ErTlSe<sub>2</sub> in R-3m, 600 K | r2SCAN+rVV10 | κ<sub>ph</sub> 0.74 W/m-K | lattice contribution to thermal conductivity in the isotopically pure limit 0.75 W/m-K | lattice thermal conductivity at a grain size of 100 nm 0.64 W/m-K | phonon thermal diffusivity D<sub>ph</sub> 0.50 mm²/s | heat capacity at constant volume (C<sub>v</sub>) 1.48 MJ/(m³ K) | heat-capacity-weighted mean anharmonic linewidth relative to frequency (%) 6.8
CaCuSe<sub>2</sub>O<sub>6</sub> in C2/c, 600 K | r2SCAN | phonon thermal conductivity along the a axis 1.3 W/m-K | κ<sub>ph</sub> ∥ b 2.5 W/m-K | LTC along the c-axis 1.8 W/m-K
HgAgF<sub>4</sub> in I4/mcm, 300 K | r2SCAN | κ<sub>ph</sub> 2.1 W/m-K | lattice contribution to thermal conductivity in the isotopically pure limit 2.1 W/m-K | lattice thermal conductivity at a grain size of 100 nm 1.7 W/m-K | phonon thermal diffusivity D<sub>ph</sub> 0.78 mm²/s | heat capacity at constant volume (C<sub>v</sub>) 2.67 MJ/(m³ K) | heat-capacity-weighted mean anharmonic linewidth relative to frequency (%) 7.0
ZnDyPO in R-3m, 300 K | r2SCAN | κ<sub>ph</sub> 7.8 W/m-K | lattice contribution to thermal conductivity in the isotopically pure limit 8.0 W/m-K | lattice thermal conductivity at a grain size of 100 nm 4.6 W/m-K | phonon thermal diffusivity D<sub>ph</sub> 3.5 mm²/s | heat capacity at constant volume (C<sub>v</sub>) 2.22 MJ/(m³ K) | heat-capacity-weighted mean anharmonic linewidth relative to frequency (%) 1.7
monoclinic CoGe in C2/m, at 600 K | r2SCAN (remark: metallic, and in good metals electrons carry most of the heat; by r2SCAN, their part is 49 W/(m K) at 300 K; the lattice part leaves out scattering by electrons, so may be too high) | κ<sub>ph</sub> 2.4 W/m-K | lattice contribution to thermal conductivity in the isotopically pure limit 2.4 W/m-K | lattice thermal conductivity at a grain size of 100 nm 2.1 W/m-K | phonon thermal diffusivity D<sub>ph</sub> 0.78 mm²/s | heat capacity at constant volume (C<sub>v</sub>) 3.13 MJ/(m³ K) | heat-capacity-weighted mean anharmonic linewidth relative to frequency (%) 4.6
RuPS in P2<sub>1</sub>/c, 300 K | r2SCAN | κ<sub>ph</sub> 39 W/m-K | lattice contribution to thermal conductivity in the isotopically pure limit 42 W/m-K | lattice thermal conductivity at a grain size of 100 nm 19 W/m-K | phonon thermal diffusivity D<sub>ph</sub> 17 mm²/s | heat capacity at constant volume (C<sub>v</sub>) 2.28 MJ/(m³ K) | heat-capacity-weighted mean anharmonic linewidth relative to frequency (%) 0.24
Ni3(AsO4)2 in Cmce, at 300 K | r2SCAN+U | κ<sub>ph</sub> 15 W/m-K | lattice contribution to thermal conductivity in the isotopically pure limit 15 W/m-K | lattice thermal conductivity at a grain size of 100 nm 7.9 W/m-K | phonon thermal diffusivity D<sub>ph</sub> 5.2 mm²/s | heat capacity at constant volume (C<sub>v</sub>) 2.88 MJ/(m³ K) | heat-capacity-weighted mean anharmonic linewidth relative to frequency (%) 1.3
Y<sub>6</sub>Ca<sub>2</sub>BaO<sub>12</sub> in P-6, 600 K | r2SCAN | κ<sub>ph</sub> 2.0 W/m-K | lattice contribution to thermal conductivity in the isotopically pure limit 2.0 W/m-K | lattice thermal conductivity at a grain size of 100 nm 1.8 W/m-K | phonon thermal diffusivity D<sub>ph</sub> 0.74 mm²/s | heat capacity at constant volume (C<sub>v</sub>) 2.72 MJ/(m³ K) | heat-capacity-weighted mean anharmonic linewidth relative to frequency (%) 6.9